First-principles data

PBEsol+D3(BJ) predicts that Mg3ZnO4 (space group Pm-3m) has an alloy formation enthalpy from the Fm-3m parent compounds ZnO and MgO of -16.34 meV per atom.